{"formula": "τ-manganese aluminum", "sg": "No. 123", "xc": "r²SCAN+rVV10", "unit cell volume [Å³]": 26.69, "number of formula units Z": 1}
{"formula": "Mn2CoAl2B2", "sg": "Cmmm", "xc": "DFT-r2SCAN", "unit cell volume (14 atoms) [Å³]": 141.8}
{"formula": "W2CoNi4Cu", "sg": "No. 123", "xc": "PET-OMat-S (machine-learned potential)", "conventional cell volume (Z = 1) [Å³]": 97.02}
{"formula": "CrPt6Cu", "sg": "No. 139", "xc": "MACE-MPA-0 (machine-learned potential)", "cell volume (16 atoms) [Å³]": 238.9}
{"formula": "Rb3ICl2", "sg": "No. 164", "xc": "r²SCAN+rVV10", "unit cell volume (Z = 1) [Å³]": 234.9, "volume per atom [Å³]": 39.15}
{"formula": "Cu2HgO3", "sg": "No. 166", "xc": "DFT-PBEsol", "cell volume V (hexagonal axes, 18 atoms) [Å³]": 204.3, "volume per atom [Å³]": 11.35}
{"formula": "Li6Ag2B", "sg": "Fm-3m", "xc": "BEEF-vdW", "conventional cell volume (Z = 4) [Å³]": 575.3}
{"formula": "cerium tetraboride (CeB4)", "sg": "No. 127", "xc": "DFT-PBEsol", "unit cell volume (20 atoms) [Å³]": 205.4}